| formula | symmetry | system | method | Seebeck coefficient at 600 K (doping 1e+18 per cm³) [μV/K] | Seebeck coefficient at 600 K (doping 1e+19 per cm³) [μV/K] | Seebeck coefficient at 600 K (doping 1e+20 per cm³) [μV/K] | Seebeck coefficient at 600 K (doping 1e+21 per cm³) [μV/K] |
|---|---|---|---|---|---|---|---|
| Ag5PTe2S4 | #38 | conduction electrons | HSE06 + SOC | -40 | -76 | -146 | -1 |